Compound, Symmetry, Method, Result
orthorhombic PdGeSe, Pca21, DFT (r2SCAN), Fermi-level DOS projected onto Pd 4d orbitals (per eV per Pd atom) 0.008; Fermi-level DOS projected onto Ge 4s orbitals (per eV per Ge atom) 0.002; Fermi-level DOS projected onto Ge 4p orbitals (per eV per Ge atom) 0.018; Fermi-level DOS projected onto Se 4p orbitals (per eV per Se atom) 0.027
Y2SbP, R-3m, r2SCAN+rVV10, Fermi-level DOS projected onto Y 4d orbitals (per eV per Y atom) 0.14; Fermi-level DOS projected onto Sb 5s orbitals (per eV per Sb atom) 0.001; Fermi-level DOS projected onto Sb 5p orbitals (per eV per Sb atom) 0.15; Fermi-level DOS projected onto P 3p orbitals (per eV per P atom) 0.060
orthorhombic ScPtP, Pnma, DFT (r2SCAN), Fermi-level DOS projected onto Sc 3d orbitals (per eV per Sc atom) 0.10; Fermi-level DOS projected onto Pt 5d orbitals (per eV per Pt atom) 0.026; Fermi-level DOS projected onto P 3p orbitals (per eV per P atom) 0.014
orthorhombic TiPt2Zn2Ga, Pmc21, DFT (r2SCAN), Fermi-level DOS projected onto Ti 3d orbitals (per eV per Ti atom) 0.83; Fermi-level DOS projected onto Pt 5d orbitals (per eV per Pt atom) 0.14; Fermi-level DOS projected onto Zn 3d orbitals (per eV per Zn atom) 0.007; Fermi-level DOS projected onto Ga 4s orbitals (per eV per Ga atom) 0.046; Fermi-level DOS projected onto Ga 4p orbitals (per eV per Ga atom) 0.23
monoclinic Ba5AlI5, C2/m, r2SCAN+rVV10, Fermi-level DOS projected onto Ba 5d orbitals (per eV per Ba atom) 0.33; Fermi-level DOS projected onto Al 3p orbitals (per eV per Al atom) 0.97; Fermi-level DOS projected onto I 5p orbitals (per eV per I atom) 0.016
Mg2Rh2P, P4/mbm, DFT (r2SCAN), Fermi-level DOS projected onto Rh 4d orbitals (per eV per Rh atom) 0.51; Fermi-level DOS projected onto P 3p orbitals (per eV per P atom) 0.45
Sr2AgAu3As4, P-4m2, DFT (r2SCAN), Fermi-level DOS projected onto Sr 4d orbitals (per eV per Sr atom) 0.17; Fermi-level DOS projected onto Ag 4d orbitals (per eV per Ag atom) 0.11; Fermi-level DOS projected onto Au 5d orbitals (per eV per Au atom) 0.18; Fermi-level DOS projected onto As 4s orbitals (per eV per As atom) 0.026; Fermi-level DOS projected onto As 4p orbitals (per eV per As atom) 0.57
monoclinic Zr2Cr4Ni3C3, C2/c, DFT (r2SCAN), Fermi-level DOS projected onto Zr 4d orbitals (per eV per Zr atom) 0.44; Fermi-level DOS projected onto Cr 3d orbitals (per eV per Cr atom) 0.83; Fermi-level DOS projected onto Ni 3d orbitals (per eV per Ni atom) 0.55; Fermi-level DOS projected onto C 2p orbitals (per eV per C atom) 0.14
monoclinic Sc4ZnGa, C2/m, DFT (r2SCAN), Fermi-level DOS projected onto Sc 3d orbitals (per eV per Sc atom) 0.61; Fermi-level DOS projected onto Zn 3d orbitals (per eV per Zn atom) 0.012; Fermi-level DOS projected onto Ga 4s orbitals (per eV per Ga atom) 0.008; Fermi-level DOS projected onto Ga 4p orbitals (per eV per Ga atom) 0.19
tetragonal TaNb2Ru, P4/mmm, DFT (r2SCAN), Fermi-level DOS projected onto Ta 5d orbitals (per eV per Ta atom) 0.41; Fermi-level DOS projected onto Nb 4d orbitals (per eV per Nb atom) 0.36; Fermi-level DOS projected onto Ru 4d orbitals (per eV per Ru atom) 0.38
hexagonal CaAg3Ga2, P6/mmm, DFT (r2SCAN), Fermi-level DOS projected onto Ca 3d orbitals (per eV per Ca atom) 0.49; Fermi-level DOS projected onto Ag 4d orbitals (per eV per Ag atom) 0.057; Fermi-level DOS projected onto Ga 4s orbitals (per eV per Ga atom) 0.090; Fermi-level DOS projected onto Ga 4p orbitals (per eV per Ga atom) 0.44
ZrPd7Sb2, I4/mmm, DFT (r2SCAN), Fermi-level DOS projected onto Zr 4d orbitals (per eV per Zr atom) 0.19; Fermi-level DOS projected onto Pd 4d orbitals (per eV per Pd atom) 0.20; Fermi-level DOS projected onto Sb 5s orbitals (per eV per Sb atom) 0.030; Fermi-level DOS projected onto Sb 5p orbitals (per eV per Sb atom) 0.54
orthorhombic La5Sn2Bi2, Cmce, r2SCAN+rVV10, Fermi-level DOS projected onto La 5d orbitals (per eV per La atom) 1.02; Fermi-level DOS projected onto La 4f orbitals (per eV per La atom) 0.070; Fermi-level DOS projected onto Sn 5s orbitals (per eV per Sn atom) 0.007; Fermi-level DOS projected onto Sn 5p orbitals (per eV per Sn atom) 0.10; Fermi-level DOS projected onto Bi 6s orbitals (per eV per Bi atom) 0.007; Fermi-level DOS projected onto Bi 6p orbitals (per eV per Bi atom) 0.080
triclinic RbAg2AsCl8, P-1, r2SCAN+rVV10, Fermi-level DOS projected onto Ag 4d orbitals (per eV per Ag atom) 0.18; Fermi-level DOS projected onto As 4s orbitals (per eV per As atom) 0.092; Fermi-level DOS projected onto As 4p orbitals (per eV per As atom) 0.021; Fermi-level DOS projected onto Cl 3p orbitals (per eV per Cl atom) 0.13
trigonal SrAgAu2Al2, P-3m1, DFT (r2SCAN), Fermi-level DOS projected onto Sr 4d orbitals (per eV per Sr atom) 0.28; Fermi-level DOS projected onto Ag 4d orbitals (per eV per Ag atom) 0.049; Fermi-level DOS projected onto Au 5d orbitals (per eV per Au atom) 0.067; Fermi-level DOS projected onto Al 3p orbitals (per eV per Al atom) 0.36
LaNiZn, Pnma, DFT (r2SCAN), Fermi-level DOS projected onto La 5d orbitals (per eV per La atom) 0.95; Fermi-level DOS projected onto La 4f orbitals (per eV per La atom) 0.12; Fermi-level DOS projected onto Ni 3d orbitals (per eV per Ni atom) 0.36; Fermi-level DOS projected onto Zn 3d orbitals (per eV per Zn atom) 0.010
tetragonal V7Os, I4/mmm, DFT (r2SCAN), Fermi-level DOS projected onto V 3d orbitals (per eV per V atom) 0.98; Fermi-level DOS projected onto Os 5d orbitals (per eV per Os atom) 0.23
hexagonal Pd2HfSb, P63/mmc, DFT (r2SCAN), Fermi-level DOS projected onto Pd 4d orbitals (per eV per Pd atom) 0.30; Fermi-level DOS projected onto Hf 5d orbitals (per eV per Hf atom) 0.96; Fermi-level DOS projected onto Sb 5s orbitals (per eV per Sb atom) 0.034; Fermi-level DOS projected onto Sb 5p orbitals (per eV per Sb atom) 0.43
Sr3Pa2PuP6, C2/m, r2SCAN+rVV10, Fermi-level DOS projected onto Sr 4d orbitals (per eV per Sr atom) 0.37; Fermi-level DOS projected onto Pa 6d orbitals (per eV per Pa atom) 0.40; Fermi-level DOS projected onto Pa 5f orbitals (per eV per Pa atom) 1.53; Fermi-level DOS projected onto Pu 6d orbitals (per eV per Pu atom) 0.55; Fermi-level DOS projected onto Pu 5f orbitals (per eV per Pu atom) 0.81; Fermi-level DOS projected onto P 3p orbitals (per eV per P atom) 0.034
monoclinic La4RhPd2, Cm, DFT (r2SCAN), Fermi-level DOS projected onto La 5d orbitals (per eV per La atom) 0.89; Fermi-level DOS projected onto La 4f orbitals (per eV per La atom) 0.081; Fermi-level DOS projected onto Rh 4d orbitals (per eV per Rh atom) 0.21; Fermi-level DOS projected onto Pd 4d orbitals (per eV per Pd atom) 0.090
orthorhombic Y2AuIn3, Pmm2, DFT (r2SCAN), Fermi-level DOS projected onto Y 4d orbitals (per eV per Y atom) 0.93; Fermi-level DOS projected onto Au 5d orbitals (per eV per Au atom) 0.092; Fermi-level DOS projected onto In 5s orbitals (per eV per In atom) 0.026; Fermi-level DOS projected onto In 5p orbitals (per eV per In atom) 0.27
half-Heusler MnPdSb, -, DFT (r2SCAN), Fermi-level DOS projected onto Mn 3d orbitals (per eV per Mn atom) 0.19; Fermi-level DOS projected onto Pd 4d orbitals (per eV per Pd atom) 0.15; Fermi-level DOS projected onto Sb 5s orbitals (per eV per Sb atom) 0.036; Fermi-level DOS projected onto Sb 5p orbitals (per eV per Sb atom) 0.39
tetragonal LaScSb, I4/mmm, r2SCAN+rVV10, Fermi-level DOS projected onto La 5d orbitals (per eV per La atom) 0.88; Fermi-level DOS projected onto La 4f orbitals (per eV per La atom) 0.073; Fermi-level DOS projected onto Sc 3d orbitals (per eV per Sc atom) 0.87; Fermi-level DOS projected onto Sb 5s orbitals (per eV per Sb atom) 0.006; Fermi-level DOS projected onto Sb 5p orbitals (per eV per Sb atom) 0.056
In2GaF8, C2/m, DFT (r2SCAN), Fermi-level DOS projected onto In 5s orbitals (per eV per In atom) 0.29; Fermi-level DOS projected onto In 5p orbitals (per eV per In atom) 0.036; Fermi-level DOS projected onto Ga 4s orbitals (per eV per Ga atom) 0.020; Fermi-level DOS projected onto Ga 4p orbitals (per eV per Ga atom) 0.033; Fermi-level DOS projected onto F 2p orbitals (per eV per F atom) 0.027
hexagonal TiRhSn, P-62m, DFT (r2SCAN), Fermi-level DOS projected onto Ti 3d orbitals (per eV per Ti atom) 0.60; Fermi-level DOS projected onto Rh 4d orbitals (per eV per Rh atom) 0.29; Fermi-level DOS projected onto Sn 5s orbitals (per eV per Sn atom) 0.025; Fermi-level DOS projected onto Sn 5p orbitals (per eV per Sn atom) 0.056
tetragonal La2Fe2Al, P4/mbm, DFT (r2SCAN), Fermi-level DOS projected onto La 5d orbitals (per eV per La atom) 0.68; Fermi-level DOS projected onto La 4f orbitals (per eV per La atom) 0.097; Fermi-level DOS projected onto Fe 3d orbitals (per eV per Fe atom) 0.57; Fermi-level DOS projected onto Al 3p orbitals (per eV per Al atom) 0.58
orthorhombic SrCaGa, Pnma, DFT (r2SCAN), Fermi-level DOS projected onto Sr 4d orbitals (per eV per Sr atom) 0.43; Fermi-level DOS projected onto Ca 3d orbitals (per eV per Ca atom) 0.39; Fermi-level DOS projected onto Ga 4s orbitals (per eV per Ga atom) 0.008; Fermi-level DOS projected onto Ga 4p orbitals (per eV per Ga atom) 1.07
Hf2ZrNi3PdAs4, Pm, DFT (r2SCAN), Fermi-level DOS projected onto Hf 5d orbitals (per eV per Hf atom) 0.17; Fermi-level DOS projected onto Zr 4d orbitals (per eV per Zr atom) 0.25; Fermi-level DOS projected onto Ni 3d orbitals (per eV per Ni atom) 0.15; Fermi-level DOS projected onto Pd 4d orbitals (per eV per Pd atom) 0.057; Fermi-level DOS projected onto As 4s orbitals (per eV per As atom) 0.005; Fermi-level DOS projected onto As 4p orbitals (per eV per As atom) 0.062
orthorhombic Ba6In5, Immm, DFT (r2SCAN), Fermi-level DOS projected onto Ba 5d orbitals (per eV per Ba atom) 0.33; Fermi-level DOS projected onto In 5s orbitals (per eV per In atom) 0.018; Fermi-level DOS projected onto In 5p orbitals (per eV per In atom) 0.41
orthorhombic La3CuAg2, Cmmm, DFT (r2SCAN), Fermi-level DOS projected onto La 5d orbitals (per eV per La atom) 0.96; Fermi-level DOS projected onto La 4f orbitals (per eV per La atom) 0.11; Fermi-level DOS projected onto Cu 3d orbitals (per eV per Cu atom) 0.10; Fermi-level DOS projected onto Ag 4d orbitals (per eV per Ag atom) 0.066
orthorhombic ScCu2Zn5, Immm, DFT (r2SCAN), Fermi-level DOS projected onto Sc 3d orbitals (per eV per Sc atom) 0.90; Fermi-level DOS projected onto Cu 3d orbitals (per eV per Cu atom) 0.075; Fermi-level DOS projected onto Zn 3d orbitals (per eV per Zn atom) 0.007
MoPt14Zn, P4/mmm, DFT (r2SCAN), Fermi-level DOS projected onto Mo 4d orbitals (per eV per Mo atom) 1.13; Fermi-level DOS projected onto Pt 5d orbitals (per eV per Pt atom) 0.99; Fermi-level DOS projected onto Zn 3d orbitals (per eV per Zn atom) 0.012